rigid-ion Morse (force field) gives SrCu2O2 (space group I4_1/amd, no. 141) (biaxial ε∥ = +1%, (001) plane) (remark: doubtful: it relaxed to a cell whose proportions differ from the given one's by over 8%) an energy relative to the unstrained cell of 0.778 meV/atom and a mean in-plane stress, positive in tension of 0.891 GPa.

PET-OMat-S (machine-learned potential) gives wurtzite MgSe (space group P63mc) (+1.5% biaxial strain in the (11-20) plane) an energy relative to the unstrained cell of 2.568 meV/atom and a mean in-plane stress, positive in tension of 1.027 GPa.